First-principles data

Compound, Symmetry, Case, Method, Remark, Result
Ti2C, Fd-3m, -, r²SCAN, -, average Ti Bader charge 1.10 e; average C Bader charge -2.20 e
Bi6ZnO7(PO4)2, C2, self-trapped hole, r²SCAN, -, E_trap 0.52 eV; height of the level above the top of the valence band 1.87 eV; energy cost of the lattice distortion 1.35 eV; activation energy for hopping 0.22 eV
ZrHfSr₂S₆, "P2₁/c, No. 14", P substitutional on S, "r2SCAN, against HSE06's band edges", -, E_peak of the acceptor emission 0.63 eV; classical carrier capture barrier ΔE_b 0.22 eV
disilver carbonate (Ag₂CO₃), "P2₁/m, No. 11", Cu interstitial, DD-RSH-CAM, -, ε(1+/1−) − E_v 2.40 eV; E_c − ε(1+/1−) 0.66 eV
NaTl2UCl6, C2/m, -, HSE, -, largest absolute integrated magnetization in any U atomic sphere 2.71 μ_B
InTlAt₂, "R-3m, No. 166", -, r2SCAN+rVV10, -, Tl 6s orbital occupancy per atom 2.0; band center ε_6s − E_VBM of occupied Tl states -5.09 eV; Tl 6p orbital occupancy per atom 1.0; band center ε_6p − E_VBM of occupied Tl states -3.47 eV; In 5s orbital occupancy per atom 1.9; band center ε_5s − E_VBM of occupied In states -3.37 eV
Sn₄Pt₂Ni, "R-3m, No. 166", -, r²SCAN, -, Bader volume averaged over Ni sites 14.0 Å3; Bader volume averaged over Pt sites 23.5 Å3; Bader volume averaged over Sn sites 20.3 Å3
Ti₃PtSr₄O₁₂, "P4/m, No. 83", -, r2SCAN shifted to the HSE06 gap, -, threshold energy for direct absorption of 1 per micrometer 3.52 eV; computed blueshift of the absorption onset from the bandgap 0.81 eV; threshold energy for direct absorption of 10 per micrometer 4.19 eV; α_dir(589 nm) 0.00 per μm; theoretical maximum power conversion efficiency of a 0.5 μm thick solar cell from direct absorption 1.5 %
Al₄Pt₃RhY₂, "P-4m2, No. 115", -, r²SCAN, -, shear modulus 30.6 GPa; Young's modulus 85.5 GPa; lateral contraction ratio ν 0.40; density ρ 8.95 g/cc; B 140 GPa; universal anisotropy 3.0
AlYCO, "P6₃mc, No. 186", -, HSE, -, computed energy band gap 2.2 eV
PdSbO₄, "I4₁md, No. 109", -, r²SCAN, -, largest local moment 0.66 μ_B; J_s 0.17 T; abs((N_↑ − N_↓)/(N_↑ + N_↓)) at E_F 99 %; energy advantage of parallel spin alignment over the best alternative arrangement 13 meV per magnetic atom
Sc2ZrGa6, P6/mmm, -, r²SCAN, -, mean atomic volume 17 Å^3/atom
Al₃AgAs₂Te₂, "P-4m2, No. 115", +0.8% (100) biaxial strain, GGA-PBEsol, doubtful, static dielectric constant ε_0 11
β-zinc pyrovanadate, "C2/m, No. 12", Ge substitutional on vanadium, the study of a defect in DD-RSH-CAM (in r2SCAN's lattice), -, DD-RSH-CAM donor transition level below the conduction band minimum 3.17 eV; DD-RSH-CAM acceptor transition level of the defect relative to the valence band maximum 2.04 eV; depth of the deepest CTL from the closest band edge (DD-RSH-CAM functional) 2.04 eV
V5Mo4Co, P4/mmm, -, r²SCAN, -, cobalt site moment 1.51 μ_B
ZrSi₂O₆, "C2/c, No. 15", "Al substitutional on Zr, growth conditions most conducive to defect formation", r2SCAN with HSE06 band edges, -, defect formation energy E^f for a mid-gap Fermi level 0.28 eV
Hf2Ni2InSb, I-42d, -, r²SCAN, -, effective mass of electrons in the (001) plane 0.54 m_e; electron effective mass along the c axis 0.61 m_e
TaNb2In, Cmmm, -, r²SCAN, -, orbital-resolved DOS at E_F for Ta 5d (eV⁻¹ per Ta atom) 0.79; orbital-resolved DOS at E_F for Nb 4d (eV⁻¹ per Nb atom) 0.91; orbital-resolved DOS at E_F for In 5s (eV⁻¹ per In atom) 0.072; orbital-resolved DOS at E_F for In 5p (eV⁻¹ per In atom) 0.29
MgNiCo2O6, P-1, -, r2SCAN+U, -, largest magnetic moment from the spin density integrated over an atomic sphere 1.65 μ_B
Li₅CuP₂O₈, "Pm, No. 6", -, r²SCAN, -, Cu 3d orbital occupancy per atom 9.9; band center ε_3d − E_VBM of occupied Cu states -0.58 eV; P 3p orbital occupancy per atom 1.1; band center ε_3p − E_VBM of occupied P states -7.96 eV; O 2p orbital occupancy per atom 5.2; band center ε_2p − E_VBM of occupied O states -5.66 eV
Ru₃V₂Si, "P-3m1, No. 164", "double counting: fixed, bands: pbesol, kelvin: 600", "PBEsol+DMFT at 600 K with a fixed double counting, paramagnetic", -, "paramagnetic DMFT band gap 0.0 eV; DFT+DMFT mass enhancement factor 1.31; linear specific-heat coefficient γ (DMFT, per f.u.) 15.9 mJ/(mol K²); largest long-lived local moment along one axis in paramagnetic DMFT 0.34 μ_B; highest DMFT-calculated instantaneous local moment along the quantization axis 1.86 μ_B"
Li2PO2N, Cmc21, holes, HSE06 with spin–orbit coupling, "The holes are so heavy that they may hop rather than move in bands, which the calculation assumes", (PF/τ)_max (300 K) 14 ×10¹⁰ W/(m K² s); (PF/τ)_max (600 K) 18 ×10¹⁰ W/(m K² s); (PF/τ)_max (900 K) 19 ×10¹⁰ W/(m K² s)
PaRbO₃, "Pm-3m, No. 221", -, r²SCAN, -, O 2p orbital occupancy per atom 4.7; band center ε_2p − E_VBM of occupied O states -1.80 eV
Sc₂SrSi₃O₁₀, "P2₁/m, No. 11", at 600 kelvin, r²SCAN, -, a-axis lattice thermal conductivity of a single 100 nm grain 2.6 W m-1 K-1; grain-interior phonon thermal conductivity parallel to b at 100 nm grain size 2.5 W m-1 K-1; intragranular κ_lat along the c axis (grain size 100 nm) 2.6 W m-1 K-1